Calculated properties

triclinic Y7NbSn16 (space group P-1) / r2SCAN meta-GGA / formation energy per atom -0.55 eV/atom
WB2(0001) [P63/mmc]/GeSb2Te4(0001) [R-3m] interface / r2SCAN+rVV10 (remark: this method failed a lab check: work of separation) / work of separation (WoS) 2.51 J m⁻²